{"formula": "Sc3Hf4TiN8", "sg": "R-3m", "xc": "r2SCAN meta-GGA", "average volume of scandium atoms by Bader partitioning [Å³]": 8.7, "average volume of hafnium atoms by Bader partitioning [Å³]": 10.7, "average volume of titanium atoms by Bader partitioning [Å³]": 8.9, "average volume of nitrogen atoms by Bader partitioning [Å³]": 12.7}
{"formula": "NH4Li(NH3)4PNH2S3·NH3", "sg": "P-1", "xc": "r2SCAN+rVV10", "average volume of lithium atoms by Bader partitioning [Å³]": 3.2, "average volume of phosphorus atoms by Bader partitioning [Å³]": 8.5, "average volume of nitrogen atoms by Bader partitioning [Å³]": 17.6, "average volume of hydrogen atoms by Bader partitioning [Å³]": 3.7, "average volume of sulfur atoms by Bader partitioning [Å³]": 32.2}
{"formula": "Rb5AgBi2", "sg": "R-3m", "xc": "r2SCAN+rVV10", "average volume of rubidium atoms by Bader partitioning [Å³]": 33.4, "average volume of silver atoms by Bader partitioning [Å³]": 38.1, "average volume of bismuth atoms by Bader partitioning [Å³]": 66.7}
{"formula": "Y3NiAlS7", "sg": "P6_3", "xc": "r2SCAN meta-GGA", "average volume of yttrium atoms by Bader partitioning [Å³]": 14.5, "average volume of nickel atoms by Bader partitioning [Å³]": 10.4, "average volume of aluminum atoms by Bader partitioning [Å³]": 4.9, "average volume of sulfur atoms by Bader partitioning [Å³]": 26.5}
{"formula": "Ca3RuN3", "sg": "P63/m", "xc": "r2SCAN meta-GGA", "average volume of calcium atoms by Bader partitioning [Å³]": 13.4, "average volume of ruthenium atoms by Bader partitioning [Å³]": 20.4, "average volume of nitrogen atoms by Bader partitioning [Å³]": 18.2}
{"formula": "LaYMg", "sg": "Cmcm", "xc": "r2SCAN meta-GGA", "average volume of lanthanum atoms by Bader partitioning [Å³]": 35.8, "average volume of yttrium atoms by Bader partitioning [Å³]": 28.3, "average volume of magnesium atoms by Bader partitioning [Å³]": 30.4}
{"formula": "C6H8Ag2N4O6S", "sg": "P-1", "xc": "r2SCAN+rVV10", "average volume of silver atoms by Bader partitioning [Å³]": 19.5, "average volume of carbon atoms by Bader partitioning [Å³]": 8.8, "average volume of oxygen atoms by Bader partitioning [Å³]": 16.8, "average volume of nitrogen atoms by Bader partitioning [Å³]": 11.6, "average volume of hydrogen atoms by Bader partitioning [Å³]": 3.5, "average volume of sulfur atoms by Bader partitioning [Å³]": 3.6}
{"formula": "Sr2AlO4", "sg": "I4/mmm", "xc": "r2SCAN meta-GGA", "average volume of strontium atoms by Bader partitioning [Å³]": 15.9, "average volume of aluminum atoms by Bader partitioning [Å³]": 3.1, "average volume of oxygen atoms by Bader partitioning [Å³]": 13.8}
{"formula": "YPd3Ag2", "sg": "Cmmm", "xc": "r2SCAN meta-GGA", "average volume of yttrium atoms by Bader partitioning [Å³]": 13.5, "average volume of palladium atoms by Bader partitioning [Å³]": 18.7, "average volume of silver atoms by Bader partitioning [Å³]": 17.2}
{"formula": "PtZr6Br15", "sg": "Im-3m", "xc": "r2SCAN+rVV10", "average volume of platinum atoms by Bader partitioning [Å³]": 29.1, "average volume of zirconium atoms by Bader partitioning [Å³]": 13.7, "average volume of bromine atoms by Bader partitioning [Å³]": 34.3}
{"formula": "TaIrPd", "sg": "Cmcm", "xc": "r2SCAN meta-GGA", "average volume of tantalum atoms by Bader partitioning [Å³]": 12.4, "average volume of iridium atoms by Bader partitioning [Å³]": 18.4, "average volume of palladium atoms by Bader partitioning [Å³]": 15.7}
{"formula": "La4AsP2S", "sg": "Imma", "xc": "r2SCAN+rVV10", "average volume of lanthanum atoms by Bader partitioning [Å³]": 22.6, "average volume of arsenic atoms by Bader partitioning [Å³]": 34.5, "average volume of phosphorus atoms by Bader partitioning [Å³]": 32.5, "average volume of sulfur atoms by Bader partitioning [Å³]": 30.3}
{"formula": "ZnRh2Te4", "sg": "Fd-3m", "xc": "r2SCAN+rVV10", "average volume of zinc atoms by Bader partitioning [Å³]": 18.2, "average volume of rhodium atoms by Bader partitioning [Å³]": 17.4, "average volume of tellurium atoms by Bader partitioning [Å³]": 30.2}
{"formula": "Cs3Rb3MgCl8", "sg": "R-3m", "xc": "r2SCAN+rVV10", "average volume of cesium atoms by Bader partitioning [Å³]": 38.3, "average volume of rubidium atoms by Bader partitioning [Å³]": 28.2, "average volume of magnesium atoms by Bader partitioning [Å³]": 5.8, "average volume of chlorine atoms by Bader partitioning [Å³]": 36.2}
{"formula": "Cu7Zn4Al", "sg": "P-1", "xc": "r2SCAN meta-GGA", "average volume of copper atoms by Bader partitioning [Å³]": 13.0, "average volume of zinc atoms by Bader partitioning [Å³]": 12.4, "average volume of aluminum atoms by Bader partitioning [Å³]": 7.7}
{"formula": "C8H6Br4", "sg": "P-1", "xc": "r2SCAN+rVV10", "average volume of carbon atoms by Bader partitioning [Å³]": 9.8, "average volume of hydrogen atoms by Bader partitioning [Å³]": 6.0, "average volume of bromine atoms by Bader partitioning [Å³]": 35.0}